DFT results

Crystal; Space group; Method; Result
Cd2AlNS2; Cmc21; PET-MAD-S 1.6 (machine-learned potential); compression modulus 92 GPa
La2IrCu2; C2/m; r2SCAN; "unscreened plasma frequency 2.62 eV; Fermi velocity vF (rms) 2.98 ×10⁵ m/s; ρ0λ product 23.1 ×10⁻¹⁶ Ω m²; minimum plasma frequency 2.31 eV; maximum plasma frequency 2.93 eV; resistivity–mean free path product along the best axis 19.0 ×10⁻¹⁶ Ω m²"